First-principles data

TlGeSbBr6 [P312], (11-20) facet, 10.7 Å thick layer by HISS => surface ionization energy 7.04 eV
Mg2HgZn2Se5 [R3m], (11-20) surface, 4.1 Å film by HSE03 => theoretical smallest direct gap 2.880 eV
NiAlAtO6 [P4_2nm] by r2SCAN+U => energy above hull 95 meV/atom, density 6.73 g/cm³, formation energy with spin-orbit coupling -1.237 eV/atom
kesterite Ag2ZnSnTe4, temperature: 600, bands: hse06, carriers: holes, doping: 19 by perturbation theory (r2SCAN) => electronic permittivity, as AMSET was given it 11.2
Au5Sn [R32], -1.5% biaxial strain in the (11-20) plane by r2SCAN => strain normal to the (11-20) plane 2.260 %
Ba3MgSb2O9 [P-3m1] by r2SCAN => electron mass (in the ab plane) 0.26 m_e, electron mass (along c) 0.32 m_e
BaAg3Ga [I4mm] by MS1 => volume 23.9 Å³/atom
BaGdAuTe3 [Cmcm] by HSE06 => theoretical band gap 1.15 eV
AuZn2 [Cmcm] by r2SCAN => formation energy -0.18 eV/atom
KAu(IO3)4 [P1] by r2SCAN => bulk modulus 20 GPa
Sc6Te2S [C2/m] by r2SCAN => absorption of a small sphere in water (400 to 700 nm) 21 μm²/μm³, absorption of a small sphere in water (700 to 1350 nm) 7.0 μm²/μm³
Ni2MnPtO8 [P2/m], at 300 kelvin by r2SCAN+U => median free path (heat carriers) 42 nm, median speed (heat carriers) 3.3 km/s, median lifetime (heat carriers) 12 ps